Within r2SCAN, Cd8SSe2Te5 (space group Pmm2) is found to have a conventional cell volume of 516.2 Å³, a number of formula units Z of 1 and a volume per atom of 32.26 Å³.
Within r2SCANh, EuOH (space group R3̄m) is found to have a conventional cell volume (hexagonal axes, 18 atoms) of 242.5 Å³.
Within PBEsol, B2 AuTi (space group Pm3̄m) is found to have a conventional cell volume (2 atoms) of 33.65 Å³.
Within r2SCAN+rVV10, GdCd7Zn8GeTe7Se8 (space group R3m) is found to have a conventional cell volume (hexagonal axes) of 2709 Å³ and a number of formula units Z of 3.
Within LDA, beta-tin telluride is found to have a conventional cell volume of 244.4 Å³ and a number of formula units Z of 4.
Within r2SCAN+D3(BJ), ullmannite-type BiIrSe is found to have a conventional cell volume of 251.6 Å³ and a number of atoms in the cell of 12.
Pt₂AcSrSb₂ (space group P3̄m1) was studied in r2SCAN, where its conventional cell volume equals 164.2 Å³ and its number of atoms in the cell equals 6.
Within CHGNet 0.3.0 (machine-learned potential), CoRu₃WTi₃ (space group P4mm) is found to have a conventional cell volume (8 atoms) of 115.3 Å³.
GeSnO3 (space group R3m) was studied in MACE-MPA-0 (machine-learned potential), where its conventional cell volume (hexagonal axes, Z = 3) equals 215.8 Å³.
In₂TlRbS₄ (space group P4/mcc) was studied in r2SCAN, where its conventional cell volume (Z = 2) equals 430.4 Å³ and its volume per atom equals 26.90 Å³.
B3 aluminum phosphide was studied in PBE, where its conventional cell volume equals 167.2 Å³ and its number of atoms in the cell equals 8.
BaSrZr2O6 (space group I-42m) was studied in r2SCAN, where its conventional cell volume equals 287.8 Å³ and its number of atoms in the cell equals 20.